First-principles data

Na3LiTi2O6 [#12] was studied in DFT (r2SCAN), where its unit cell volume equals 247.9 Å³ and its number of formula units Z equals 2. 4H-zinc sulfide was studied in Stillinger-Weber (force field), where its unit cell volume (8 atoms) equals 158.0 Å³. Within N12, EuPdGe3 [#107] is found to have a conventional cell volume (10 atoms) of 194.1 Å³. Within SCAN, RhSiS [#14] is found to have a unit cell volume of 184.8 Å³ and a number of atoms in the cell of 12. SrAl2O4 (strontium aluminate) [#4] was studied in revPBE+D3, where its unit cell volume equals 385.6 Å³ and its number of formula units Z equals 4. Ba3La4O9 [R3] was studied in DFT (PBEsol), where its unit cell volume (hexagonal axes, 48 atoms) equals 922.9 Å³ and its volume per atom equals 19.23 Å³. AgTlSe [#62] was studied in DFT (r2SCAN), where its volume of the unit cell equals 297.2 Å³ and its number of formula units Z equals 4. hexagonal copper(II) sulfide was studied in r2SCAN+D3(BJ), where its unit-cell volume equals 197.2 Å³ and its number of formula units Z equals 6. GeClBr [#12] was studied in DFT-LDA (remark: doubtful: it relaxed to a cell whose proportions differ from the given one's by over 8%), where its volume of the conventional unit cell (12 atoms) equals 307.1 Å³. Mg3Cu3Bi4 [#215] was studied in PET-OMat-S (machine-learned potential), where its cell volume equals 275.5 Å³, its number of formula units Z equals 1 and its volume per atom equals 27.55 Å³. K2SnPbF6 [#6] was studied in PET-MAD-S 1.6+D3(BJ) (machine-learned potential), where its unit cell volume (Z = 1) equals 197.1 Å³ and its volume per atom equals 19.71 Å³. LaFeO3 [Pnma] was studied in PET-OMat-S (machine-learned potential), where its volume of the conventional unit cell equals 251.6 Å³ and its number of atoms in the cell equals 20. CrRh2 [#8] was studied in MACE-MPA-0 (machine-learned potential), where its unit-cell volume (Z = 4) equals 161.7 Å³. Within DFT (r2SCAN), half-Heusler ZrRhBi is found to have a volume of the conventional unit cell of 262.9 Å³ and a number of formula units Z of 4. Ti4AgCu3 [#38] was studied in EAM (force field) (remark: doubtful: it relaxed to a cell whose proportions differ from the given one's by over 8%), where its cell volume equals 250.9 Å³, its number of atoms in the cell equals 16 and its volume per atom equals 15.68 Å³. Within GFN1-xTB (tight binding), AlInGa4N6 [Cm] is found to have a volume of the conventional unit cell of 322.9 Å³, a number of formula units Z of 2 and a volume per atom of 13.45 Å³. Within DFT (r2SCAN), RbTa2S4 [#59] is found to have a unit-cell volume (Z = 4) of 658.6 Å³. CsAgCeBr5 [#15] was studied in r2SCAN+U, where its volume of the unit cell equals 1292 Å³ and its number of atoms in the cell equals 32. Within DFT (PBEsol), HfZrO4 (HZO) [#11] is found to have a unit cell volume (12 atoms) of 131.6 Å³. Within DFT (r2SCAN), PtCuGe24Si32P6 [#1] is found to have a volume of the unit cell of 1327 Å³, a number of atoms in the cell of 64 and a volume per atom of 20.74 Å³. Hf3TiO8 [C222] was studied in PET-OMat-S (machine-learned potential), where its unit cell volume equals 325.0 Å³, its number of formula units Z equals 2 and its volume per atom equals 13.54 Å³. Within DFT (r2SCAN), KCr3O8 [P-3m1] is found to have a unit-cell volume (Z = 1) of 179.5 Å³. Ga2SbP [#26] was studied in vdW-DF2, where its unit cell volume equals 223.1 Å³ and its number of atoms in the cell equals 8. Within MACE-MPA-0 (machine-learned potential), Z-phase TaCrN is found to have a unit cell volume of 66.95 Å³ and a number of formula units Z of 2.